Computed values

Task: estimate the r2SCAN meta-GGA result for ZnAl2SiO6 in #162.
Answer: net moment per formula unit 0.00 μB